Task: estimate the r²SCAN result for the (101) surface of TiFe6Al6 in Immm (ending in 2 Al over 4 Fe and, on the other side, ending in TiFe2Al2 over 2 Al).
Answer: surface energy averaged over both terminations 2.14 J/m^2 and mean tensile surface stress averaged over in-plane directions 0.3 N/m

Task: estimate the PET-OMat-S (machine-learned potential) result for SmAgTe2 in R-3m.
Answer: heat of formation -0.86 eV/atom

Q: What does HSE06 give for N on O's site in amorphous Ga2O3 (remark: this method failed its lab check; a learned potential made the glass)?
A: The std. dev. of the +1/0 charge transition level (above VBM, over sites) is 0.77 eV, the std. dev. of the 0/-1 charge transition level (above VBM, over sites) is 0.28 eV and the std. dev. of the +1/-1 charge transition level (above VBM, over sites) is 0.33 eV.

Task: estimate the r²SCAN result for B₂SeS₂ in I4₁md, no. 109.
Answer: mh* (ab plane) 0.75 mₑ and hole effective mass along the c axis 1.2 mₑ

Task: estimate the r²SCAN result for LiWP in P4/nmm, no. 129.
Answer: D_calc 7.71 g/cm³, E_hull (compound itself excluded from the hull) 117 meV/atom, cohesive energy 4.74 eV/atom and DOS(EF) 0.36 per eV per atom

Task: estimate the HSE06 result for Ba₂AlPaO₆ in Fm3̄m, no. 225.
Answer: computed minimum vertical gap between the valence and conduction bands 5.15 eV, computed electronic band gap Eg with SOC included 4.97 eV and computed spin-orbit-corrected direct band-gap energy 5.00 eV

Q: What does r²SCAN give for Sr2N in R-3m?
A: The density of states N(E) averaged over approximately EF ± 0.2 eV is 0.292 states/eV per atom and the average Fermi velocity is 5.089 10⁵ m/s.

Q: What does r2SCAN+rVV10 with HSE06 band edges give for Moᵢ in zirconium molybdate in C2/m, no. 12 (remark: further charges may be stable)?
A: The (6+/5+) CTL above the VBM is 1.38 eV, the (6+/5+) CTL below the CBM is 2.91 eV, the (5+/4+) CTL above the VBM is 1.99 eV, the (5+/4+) CTL below the CBM is 2.30 eV, the (4+/3+) CTL above the VBM is 2.62 eV and the (4+/3+) CTL below the CBM is 1.67 eV.

Task: estimate the G0W0@r2SCAN (with r2SCAN's spin-orbit coupling added) result for MgNb₂O₄ in R3m, no. 160.
Answer: computed min. direct gap (G0W0, incl. SOC) 1.18 eV and computed difference between the direct and fundamental band gaps (G0W0+SOC) 0.00 eV

Q: What does r²SCAN give for Ti₆FeSi₂ in P6̄2m, no. 189?
A: The ρλ along the worst axis is 25.4 ×10⁻¹⁶ Ω m².

Q: What does HSE06 give for V_Bi in Bi₃GaS₆ in Cmc2₁, no. 36 (site multiplicity 8, Wyckoff letter b, coordinates 0.19, 0.4, 0.07) (remark: further charges may be stable)?
A: The (3+/1+) CTL above the VBM is 0.78 eV, the (3+/1+) CTL below the CBM is 1.36 eV, the (1+/3−) CTL above the VBM is 1.23 eV and the (1+/3−) CTL below the CBM is 0.91 eV.

Q: What does r2SCANh give for SnGe2N4 in Imma (+1% biaxial strain in the (010) plane)?
A: The computed band-gap energy is 1.84 eV.

Task: estimate the r2SCAN+rVV10 shifted to the HSE06 gap result for Ba₄BiTe₂Cl in I4/mmm, no. 139.
Answer: n(E ⊥ c) at 589 nm 2.81 and refractive index at 589 nm for light polarized along c 2.62

Q: What does r2SCAN + spin-orbit coupling give for Hg₂CdTe₂Se in Cmc2₁, no. 36 (remark: The undoped crystal's own electrons and holes change the coefficient by 10 μV/K or more up to 10¹⁹ per cm³ at 300 K, up to 10²⁰ at 600 K and up to 10²⁰ at 900 K, and the second set's often at heavier doping and lower temperature too. Those values, of which some even have their sign reversed, hang on the gap, and on giving electrons and holes the same relaxation time. r2SCAN can close a real gap. HSE06 gives these bands a gap of 0.25 eV)?
A: The σa/τ (undoped, 300 K) is 0.52 ×10¹⁸ per Ω m s, the σa/τ (undoped, 600 K) is 1.3 ×10¹⁸ per Ω m s, the σa/τ (undoped, 900 K) is 2.4 ×10¹⁸ per Ω m s, the undoped electrical conductivity over relaxation time along the b axis at 300 K is 0.45 ×10¹⁸ per Ω m s, the undoped electrical conductivity over relaxation time along the b axis at 600 K is 1.2 ×10¹⁸ per Ω m s and the undoped electrical conductivity over relaxation time along the b axis at 900 K is 2.2 ×10¹⁸ per Ω m s.

Q: What does r²SCAN give for Ca₂PtAu in Amm2, no. 38 (+1.2% strain applied along the [100] axis)?
A: The density of states N(E) averaged over approximately EF ± 0.2 eV is 0.334 states/eV per atom, the average Fermi velocity is 7.079 10⁵ m/s, the energy difference ΔE with respect to the unstrained lattice is 0.526 meV/atom and the uniaxial stress σ (positive in tension) is 0.654 GPa.

Task: estimate the r²SCAN result for N on O's site next to N on O's site in Cu2O in Pn-3m.
Answer: (0/1−) CTL above the VBM 0.30 eV and (1−/2−) CTL above the VBM 0.68 eV